LDA run on platinum monogermanide (space group P3m1), same cell size and shape as SnGe finished: theoretical E_gap = 0.00 eV [observed: unstrained PtGe (B31, Pnma): band gap = 0 eV (a metal, no gap)]
HSE run on paulmooreite (As2O5Pb2) finished: theoretical E_gap = 3.89 eV
HSE run on C14H20O6 (space group P-1) finished: theoretical E_gap = 4.48 eV
r²SCAN run on B2CuF8Tl (space group R-3) finished: theoretical E_gap = 1.68 eV
BEEF-vdW run on Pd2YZr (space group Amm2) finished: theoretical E_gap = 0.00 eV
HSE run on Ag2LiNpS4 (space group P2/m) finished: theoretical E_gap = 0.16 eV
HSE run on RbAlPH (space group P63mc) finished: theoretical E_gap = 2.97 eV
HSE run on Ag15GaSn7TcSe8S16 (space group P1) finished: theoretical E_gap = 1.00 eV